Calculated properties

- Cd4 K1 P3 [R-3m]: r2SCAN CBM effective mass 0.10 m_0
- Co1 Cr1 Rb1 Te3 [P2_1/m]: r²SCAN+rVV10 ΔHf -0.5 eV atom⁻¹
- Rh2O3 [R-3c]: r2SCAN D_calc 7.96 g/cm^3, decomposition energy (negative if stable) 7 meV atom⁻¹, energy of cohesion 4.75 eV atom⁻¹; vs experimental value: density = 8.2 g/cm³ (rhombohedral)
- Cd1 Ga4 P4 S1 [R3m], C dopant on a P site (C_{P}), Wyck. 3a, frac. coords. 0 0 0.25: DD-RSH-CAM acceptor level (0/1−) above Ev 0.06 eV, acceptor level (0/1−) below Ec 2.45 eV
- P2_1/m TaS3 (10-1) on P4_2/mnm MgF2 (110): r²SCAN+rVV10 (remark: this method failed a lab check: work of separation) ideal work of separation (W_sep) 0.22 J m⁻²
- Ag1 Cu3 Mg4 [P4/mmm]: r2SCAN absorptive part of the interband relative permittivity at 0.5 eV 19, absorptive part of the interband relative permittivity at 0.75 eV 23, absorptive part of the interband relative permittivity at 1 eV 14, absorptive part of the interband relative permittivity at 1.25 eV 12, absorptive part of the interband relative permittivity at 1.5 eV 15, absorptive part of the interband relative permittivity at 2 eV 22
- Cd1 Pb3 S5 Sn1 [R3m], uniaxial strain ∥ [0001]: +1%: PBEsol (remark: without LO-TO splitting) highest phonon wavenumber at q = 0 (without LO–TO splitting) 241 cm⁻¹
- Ba2 Bi3 P1 Zn4 [C222], (001) in-plane biaxial strain of +1.5%: PBEsol (remark: without LO-TO splitting) highest phonon wavenumber at q = 0 (without LO–TO splitting) 198 cm⁻¹
- ordered Ba0.375Sr0.5Ca0.125 [Immm]: r2SCAN mean Bader effective charge QB of Ba 0.40 e, mean Bader effective charge QB of Sr -0.16 e, mean Bader effective charge QB of Ca -0.57 e
- Na3 Pa2 Te6 Tl1 [C2/m]: r²SCAN+rVV10 energy above hull (E_hull) 46 meV atom⁻¹, energy of cohesion 3.89 eV atom⁻¹, D_calc 6.22 g/cm^3, formation enthalpy with spin-orbit coupling -0.996 eV atom⁻¹
- Mn1 Pt1 Si1 [P-6m2]: r2SCAN worst-axis resistivity scaling figure of merit ρ0 × λ 14.2 ×10⁻¹⁶ Ω m², spin polarisation of the current 24 %
- ordered SrTe0.75S0.25 [Pm-3m]: PBEsol average electronic part of the relative permittivity 5.938, long-wavelength index of refraction (isotropic average) 2.437, Δn (ne − no) 0.000
- Cs1 Fe1 I3 [P6_3/mmc], ferromagnetic: r2SCAN maximum local spin moment 3.583 μB
- monoclinic Ga2S3: r2SCAN elastic tensor component C11 76.8 GPa, elastic tensor component C12 21.5 GPa, elastic tensor component C13 17.7 GPa, elastic tensor component C22 67.5 GPa, elastic tensor component C23 14.2 GPa, elastic tensor component C33 109 GPa
- Bi1 Pt6 Sc12 [Im-3]: r2SCAN absorptive part of the interband relative permittivity at 0.5 eV 36, absorptive part of the interband relative permittivity at 0.75 eV 44, absorptive part of the interband relative permittivity at 1 eV 32, absorptive part of the interband relative permittivity at 1.25 eV 29, absorptive part of the interband relative permittivity at 1.5 eV 30, absorptive part of the interband relative permittivity at 2 eV 17
- Cu2 S3 Si1 Te1 Zn1 [Cm], N dopant on a S site (N_{S}), Wyckoff position 2a at (0.86, 0, 0.71), chemical potentials most favourable to the defect: r²SCAN with HSE06 band edges (remark: further charges may be stable) midgap formation energy 2.13 eV
- Cu1 Np1 O1 P1 [P4/nmm]: r2SCAN total magnetic moment per atom 0.0 μB/atom
- C15H12N2O [P-1]: HSE06 computed bandgap 3.5 eV
- Al4 Ga1 Ir1 [I4_1/amd], (010)-oriented surface, 6.3-Å-thick slab: r2SCAN N(E) within ~0.2 eV of EF 0.447 states/eV per atom
- Lu1 O2 Sc1 Y6 [Fm-3m]: PBEsol (remark: without LO-TO splitting) highest phonon wavenumber at q = 0 (without LO–TO splitting) 315 cm⁻¹
- Yb4Ni6Al23 [C2/m]: r2SCAN occupation n_3p per Al atom 2.1, DOS-weighted average of E − EF over occupied Al 3p states -3.70 eV
- SiMgLaAlON glass (14.4 at.% Si, 10 at.% Mg, 9.6 at.% La, 6 at.% Al, 55.1 at.% O and 4.8 at.% N): r²SCAN+rVV10 (remark: a learned potential made the glass) material density 3.925 g/cm^3, E 94.127 GPa, mean coordination of the cations 4.962, average bond length 2.050 Å, formation energy -3.064 eV atom⁻¹
- Ga1 Ni2 Pd8 [C2/m]: PET-OMat-S (machine-learned potential) ΔHf -0.2 eV atom⁻¹
- Ca1 Ga2 Pt4 [I4/mmm], (321)-oriented surface: r2SCAN surface formation energy 1.0 J m⁻²
- stannite-type Cu2CdSnTe4, tellurium 3d core state, reference: NiTe2, in space group 164: r2SCAN core-level binding energy referenced to the VBM 572.86 eV, core-electron binding energy shift (ΔCEBE) 0.24 eV, initial-state CLS -0.45 eV, relaxation contribution to the binding energy shift 0.69 eV
- 1T-Li2NiO2: r²SCAN+U energy above hull (E_hull) 0.0 meV atom⁻¹, D_calc 4.18 g/cm^3
- Ge1 Re8 [I4/mmm]: r2SCAN volume 15 Å3/atom
- C2 Hf1 N4 [Pbcn], temperature: 300 K: r2SCAN median speed of heat-carrying phonons 2.2 km/s
- Pd6 Sb1 Te2 [I4mm]: r2SCAN absorptive part of the interband relative permittivity at 3 eV 7.4, absorptive part of the interband relative permittivity at 5 eV 6.1
- Fe1 Mo2 O8 Rb1 [P-3]: HSE06 computed lowest direct bandgap 3.97 eV
- Ag1 Ga2 La1 Zn1 [I-4m2]: r2SCAN real permittivity ε′ at 633 nm 1.4, dielectric loss factor ε″ at 633 nm wavelength 17
- Ba1 Cl2 O3 Te1 Zn1 [Pnma]: HSE06 computed lowest direct bandgap 5.19 eV, computed SOC-corrected band gap 5.13 eV, computed direct band gap with SOC 5.14 eV; vs experimental value: Ba1 Cl2 O3 Te1 Zn1 (orthorhombic): optical gap = 4.48 eV